r2SCAN predicts that Sc₂ZrOs₂Cd [P3̄m1, no. 164] has a total magnetic moment of 0.00 μB/formula unit. r2SCAN+rVV10 predicts that UO₂(OH)₂ (uranyl hydroxide) [R3̄m, no. 166] has a total magnetic moment of 0.00 μB/formula unit. r2SCAN predicts that Ta2CoRh [P4/mmm] has a total magnetic moment of 0.00 μB/formula unit. r2SCAN predicts that Zr₆Ge₅ [Ibam, no. 72] has a total magnetic moment of 0.00 μB/formula unit. r2SCAN+rVV10 gives Cs₂CaP₂O₆ [R3̄m, no. 166] a total magnetic moment of 0.00 μB/formula unit. PBE predicts that Re₃Se₄Cl [P1̄, no. 2] has a total magnetic moment of 0.00 μB/formula unit. r2SCAN predicts that LiHoS₂ [R3̄m, no. 166] (remark: 4f moments left out) has a total magnetic moment of 0.00 μB/formula unit. r2SCAN gives KCuMnCl6 [P312] (remark: doubtful; another spin order may be lower) a total magnetic moment of 5.17 μB/formula unit. r2SCAN predicts that TaNi₆Sn [P4/mmm, no. 123] has a total magnetic moment of 0.00 μB/formula unit. r2SCAN predicts that FePtSb [F4̄3m, no. 216] has a total magnetic moment of 0.00 μB/formula unit. r2SCAN+rVV10 gives TbZrSb [I4/mmm, no. 139] (remark: 4f moments left out; the magnetic order is undecided) a total magnetic moment of 0.00 μB/formula unit. r2SCAN gives NbW₈Mo [R3m, no. 160] a total magnetic moment of 0.00 μB/formula unit. r2SCAN predicts that GdMnCoCu₃ [Amm2, no. 38] has a total magnetic moment of 2.83 μB/formula unit. r2SCAN gives Ta₄HgBi₂ [I4/mmm, no. 139] a total magnetic moment of 0.00 μB/formula unit. r2SCAN gives SrAgNbO4 [Pc] a total magnetic moment of 0.00 μB/formula unit. r2SCAN0 predicts that ThHf7O16 [Fm-3m] has a total magnetic moment of 0.00 μB/formula unit. r2SCAN predicts that Co₂FeAl [I4/mmm, no. 139] has a total magnetic moment of 5.0 μB/formula unit. r2SCAN+U predicts that LaMoO₄ [C2/c, no. 15] has a total magnetic moment of 0.00 μB/formula unit. r2SCAN+D4 gives MoSeS [P-6m2] a total magnetic moment of 0.00 μB/formula unit. rev-vdW-DF2 predicts that MnCo [Cmmm, no. 65] (remark: not the ground state) has a total magnetic moment of 0.26 μB/formula unit. r2SCAN gives Hg₂CdF₄ [P4/nmm, no. 129] a total magnetic moment of 0.00 μB/formula unit. r2SCAN predicts that Sc₇Hf₂TaN₁₀ [P2/m, no. 10] has a total magnetic moment of 0.00 μB/formula unit. LDA gives VBr₂ (vanadium(II) bromide) [P3̄m1, no. 164] (remark: not the ground state) a total magnetic moment of 3.0 μB/formula unit. r2SCAN+rVV10 predicts that Rb₃Na₉Bi₄ [Pm3̄m, no. 221] has a total magnetic moment of 0.00 μB/formula unit. r2SCAN+U predicts that MgTi₃O₆ [R3̄, no. 148] has a total magnetic moment of 0.00 μB/formula unit. r2SCAN+rVV10 predicts that Co2PdBi [I4/mmm] has a total magnetic moment of 3.71 μB/formula unit. r2SCAN predicts that Li₆GaAl(O₂)₈ [C2/m, no. 12] has a total magnetic moment of 4.00 μB/formula unit. r2SCAN+rVV10 gives SnCl₃F [C222₁, no. 20] a total magnetic moment of 0.00 μB/formula unit. r2SCAN gives pyrite-type cadmium peroxide a total magnetic moment of 0.00 μB/formula unit. r2SCAN+rVV10 predicts that LaAcN₂ [R3̄m, no. 166] has a total magnetic moment of 0.00 μB/formula unit. r2SCAN predicts that ZrMnGe [I4/mmm, no. 139] (remark: other calculations of this phase find no net moment) has a total magnetic moment of 3.71 μB/formula unit. r2SCAN+rVV10 gives UReO₆ [P3̄, no. 147] a total magnetic moment of 0.00 μB/formula unit.